TPSS gives ordered Ba0.5Ca0.5HfO3 (No. 38) a cell volume V of 284.3 Å³ and a number of atoms in the cell of 20. r2SCAN meta-GGA predicts that LaPd4Zn (No. 65) has a cell volume V (12 atoms) of 216.9 Å³. Tersoff (force field) predicts that wurtzite Si0.5Ge0.5 (No. 186) has a cell volume V of 85.09 Å³ and a number of atoms in the cell of 4. rVV10 predicts that MoReS2Te2 (No. 156) has a cell volume V (6 atoms) of 131.6 Å³ and a volume per atom of 21.94 Å³.